First-principles data

AgPuO3 [Pnma] by r2SCAN → electron density of states mass 2.8 m_e, effective density of conduction states at 300 K 1.2e+20 per cm³, distance to the next conduction band of its spin 0.00 eV, distance to the conduction bottom of the other spin 0.85 eV, hole mass 3.5 m_e, hole density of states mass 3.2 m_e
CaSe [P6_3/mmc] by r2SCAN+rVV10 → electron density of states mass 1.3 m_e, effective density of conduction states at 300 K 3.6e+19 per cm³, distance to the next conduction band 1.36 eV, hole mass 0.66 m_e, hole density of states mass 1.0 m_e, effective density of valence states at 300 K 2.6e+19 per cm³
K2Nd(NO3)5·2H2O [Fdd2] by r2SCAN → electron density of states mass 16 m_e, effective density of conduction states at 300 K 1.6e+21 per cm³, distance to the next conduction band 0.00 eV, hole mass 37 m_e, hole density of states mass 15 m_e, effective density of valence states at 300 K 1.5e+21 per cm³
Al2Te3 [Cc] by r2SCAN+rVV10 → electron density of states mass 3.2 m_e, effective density of conduction states at 300 K 1.4e+20 per cm³, distance to the next conduction band 0.03 eV, hole mass 0.90 m_e, hole density of states mass 1.9 m_e, effective density of valence states at 300 K 6.7e+19 per cm³
C11H10N2O2 [Cc] by r2SCAN+rVV10 → electron density of states mass 7.6 m_e, effective density of conduction states at 300 K 5.2e+20 per cm³, distance to the next conduction band 0.25 eV, hole mass 13 m_e, hole density of states mass 12 m_e, effective density of valence states at 300 K 1.1e+21 per cm³
KNaTiF6 [P312] by r2SCAN → electron density of states mass 41 m_e, effective density of conduction states at 300 K 6.6e+21 per cm³, distance to the next conduction band 0.00 eV, hole density of states mass 41 m_e, effective density of valence states at 300 K 6.6e+21 per cm³, distance to the next valence band 0.00 eV
AcMoO4Br [C2/m] by r2SCAN → electron density of states mass 2.3 m_e, effective density of conduction states at 300 K 8.7e+19 per cm³, distance to the next conduction band 0.14 eV, hole mass 1.4 m_e, hole density of states mass 9.1 m_e, effective density of valence states at 300 K 6.9e+20 per cm³
LiNiPO4 [Cmcm] by r2SCAN+U → electron density of states mass 8.9 m_e, effective density of conduction states at 300 K 6.7e+20 per cm³, distance to the next conduction band of its spin 0.00 eV, hole mass 1.7 m_e, hole density of states mass 1.8 m_e, effective density of valence states at 300 K 6e+19 per cm³